Calculated properties

formula; space group; functional; result
TiSn3O8; Immm; DFT-r2SCAN; "G 101 GPa; Young modulus 263 GPa; ν 0.30; calculated density 6.30 g/cm³; bulk modulus (K) 210 GPa; universal elastic anisotropy index 1.7"
Mg1 Pd5; C2/m, no. 12; DFT-r2SCAN; "G 50.7 GPa; Young modulus 137 GPa; ν 0.35; calculated density 10.2 g/cm³; bulk modulus (K) 157 GPa; universal elastic anisotropy index 1.1"
B1 Cu1 O3; Pmma, no. 51; r²SCAN+U+rVV10; "G 55 GPa; Young modulus 138 GPa"
Mg1 O4 Te1; P2/c, no. 13; DFT-r2SCAN; "G 85.5 GPa; Young modulus 213 GPa; ν 0.25; calculated density 5.43 g/cm³; bulk modulus (K) 138 GPa; universal elastic anisotropy index 0.29"
GeSe; R-3m; DFT-r2SCAN; "G 15 GPa; Young modulus 37 GPa"